First-principles data

Li₂TeCl₆ (#163) by DFT-LDA → effective mass of electrons 1.25 m_0
TiSnPtS6 (Cm) by DFT-LDA (remark: doubtful) → effective mass of electrons 1.49 m_0
Hg₂Zn₅S₇ (#160) by HISS → effective mass of electrons 0.24 m_0
PbFI, sheet by GGA-PBEsol → effective mass of electrons 0.29 m_0
Ba₃BeON₂ (#123) by r²SCAN → effective mass of electrons 0.55 m_0
SrSiN₂ (#122) by GLLB-SC (remark: doubtful) → effective mass of electrons 1.08 m_0
h-MnScO₃ by r2SCAN+U → effective mass of electrons 1.20 m_0
CaCdNH (P63mc) by PBEsol+D3(BJ)-ATM → effective mass of electrons 0.23 m_0
Pd(NH₃)₂(NO₂)₂ (#2) by r2SCAN+rVV10 → effective mass of electrons 1.90 m_0
TlIF₆ (#166), keeping the CsIF₆ lattice by r²SCAN → effective mass of electrons 1.27 m_0
Li₇BiO₆ (#146), keeping the Li₇NbO₆ lattice by GGA-PBEsol → effective mass of electrons 0.84 m_0
BaAs₂O₆ (#15) by r²SCAN → effective mass of electrons 0.53 m_0
CaSn2O5 (C2/c) by r²SCAN → effective mass of electrons 0.32 m_0
mercuric chloride (HgCl₂) (#36), keeping the HgBr₂ lattice by DFT-LDA → effective mass of electrons 0.62 m_0
Ce₃Ti₂N₆ (#139) by r²SCAN → effective mass of electrons 5.00 m_0
Li₄BeCl₆ (#9) by r²SCAN → effective mass of electrons 0.53 m_0